Computed values

According to PBEsol, MgCdPbHgSe4 (I-4) (1.5 GPa) has an average volume per atom of 29.3 Å³/atom.

At the r2SCAN level, Li3PaU3S8 (R-3m) shows a magnetization of 0.34 T and a degree of spin polarisation at the Fermi energy of 100 %.

At the r2SCAN shifted to the HSE06 gap level, NpF4 (neptunium(IV) fluoride) (C2/c) shows an index of refraction at 55° to the a-axis for a wavelength of 589 nm of 1.61, a refractive index (589 nm, 19° from c) of 1.65 and a real part of the refractive index for E ∥ b at 589 nm of 1.66.

According to r2SCAN, La8Zn2Sn (C2/m) has an unscreened Drude plasma energy of 2.44 eV, a smallest principal value of unscreened ħω_p of 2.04 eV, a lowest plasmon energy ħω_pl of 10.78 eV, a localised surface plasmon Q factor (−ε_1/ε_2) for 633 nm light of 0.48, a solar-weighted absorptance of an optically thick sample of 34 % and a visible transmittance T_vis at a film thickness of 10 nm of 22 %.